r2SCAN+U run on Mg30ZnTiO32 (P4/mmm, No. 123) finished: electron density of states mass = 0.27 m_e, effective density of conduction states at 300 K = 3.6e+18 per cm³, distance to the next conduction band of its spin = 0.55 eV, distance to the conduction bottom of the other spin = 0.04 eV, hole density of states mass = 19 m_e, effective density of valence states at 300 K = 2.1e+21 per cm³
DFT (r2SCAN) run on ScInAlN3 (P3m1, No. 156), biaxially strained by -1% in the (0001) plane finished: strain normal to the (0001) plane = 0.417 %
DFT (PBEsol) run on MgZn2SeTe2 (Imm2, No. 44), [100], [010] shear strain component = +4.5% (remark: without LO-TO splitting) finished: highest zone-center phonon frequency = 271 cm-1
r2SCAN+rVV10 run on CsGeAt3 (R3m, No. 160) finished: volume = 45 Å³/atom